First-principles data

TiCo (Pm-3m) | DFT-PBE (remark: doubtful) | magnetic moment per formula unit 0.71 μB
Cs2SnI (I-4) | r2SCAN+rVV10 | magnetic moment 0.00 μB per formula unit
MnAs2O7 (R-3) | r2SCAN+U (remark: the magnetic order is undecided) | magnetic moment 3.0 μB/formula unit
Y2AlSi2 (P4/mbm) | DFT (r2SCAN) | magnetic moment 0.00 μB per formula unit
PdAu2Ga6 (P-3m1) | DFT (r2SCAN) | total magnetic moment per formula unit 0.00 μB
BIBO (BiB3O6) | r2SCAN+D3 | net moment per formula unit 0.00 μB
LaHfCoSi (P2_1/m) | DFT (r2SCAN) | net moment 0.95 μB per formula unit
Ca3LuPd4 (Im-3m) | DFT (r2SCAN) | magnetic moment 0.00 μB per formula unit